## lanthanum disilicide (space group C2/m)
r2SCAN meta-GGA results
reflectance (450 nm): 45 %
reflectance (550 nm): 47 %
reflectance (633 nm): 46 %
reflectance (650 nm): 46 %

## CuAs4S3Cl (space group Pbcm)
r²SCAN+rVV10 results
energy above hull: 14 meV/atom
cohesive energy: 3.27 eV/atom
density: 3.81 g/cm³